Simulation summary

formula  space group  theory  result
InNaO  #123  MACE-MPA-0 (machine-learned potential)  unit cell volume (3 atoms) 50.21 Å³; volume per atom 16.74 Å³
IrSn3  #64  DFT (r2SCAN)  unit cell volume (Z = 8) 701.1 Å³
CeCu2Si2  I4/mmm  DFT (LDA)  unit cell volume 153.9 Å³; number of atoms in the cell 10; volume per atom 15.39 Å³
CdZn3Se3Te  #156  DFT (r2SCAN)  unit cell volume (8 atoms) 205.4 Å³
TaFeCoPb  #216  hybrid DFT (HSE06)  unit cell volume (Z = 4) 248.8 Å³
ScPd  Pm-3m  DFT (PBEsol)  unit cell volume 34.85 Å³; number of atoms in the cell 2; volume per atom 17.43 Å³
VW2TiSi8  #123  DFT (r2SCAN)  unit cell volume (12 atoms) 160.0 Å³
NaLiNb2O6  R3  DFT (PBEsol)  unit cell volume (hexagonal axes) 340.2 Å³; number of formula units Z 3; volume per atom 11.34 Å³